hexagonal GdCd3 [#194]
functional: DFT-r2SCAN
unit cell volume: 189.2 Å³
number of atoms in the cell: 8
volume per atom: 23.65 Å³

monoclinic NaSbI4 [#12]
functional: r2SCAN+rVV10
unit cell volume: 463.9 Å³
number of formula units Z: 2

BaCuO2 [C2]
functional: r2SCAN+U+rVV10
unit cell volume (24 atoms): 428.4 Å³
volume per atom: 17.85 Å³

AgGa2AsSe2 [I-4m2]
functional: PET-OMat-S (machine-learned potential)
unit cell volume (Z = 2): 302.9 Å³

orthorhombic LaNi6Si2 [#63]
functional: DFT-r2SCAN
unit cell volume (Z = 4): 502.6 Å³

trigonal TiZrS2Se2 [#164]
functional: r2SCAN+rVV10
unit cell volume: 134.0 Å³
number of formula units Z: 1

WC-type hafnium monosulfide
functional: DFT-r2SCAN
unit cell volume: 34.04 Å³
number of formula units Z: 1

chalcopyrite zinc tin arsenide
functional: HSE06+D3
unit cell volume: 390.6 Å³
number of atoms in the cell: 16
volume per atom: 24.41 Å³